Task: estimate the r²SCAN-L result for RuSi (No. 216).
Answer: unit cell volume (Z = 4) 149.6 Å³

Q: What does MS-PBEl give for CuS (No. 225)?
A: The unit cell volume (8 atoms) is 114.8 Å³.